Compound & Symmetry & Functional & Mass per unit volume [g/cm^3] & E$_{compound}$ − E$_{competing}$ phases [meV atom⁻¹] & Cohesive energy (E$_{coh}$) [eV/atom] \\
\hline
RbTiCl$_{3}$ & P6$_{3}$/mmc & r2SCAN+rVV10 & 3.13 & -36 & 4.03 \\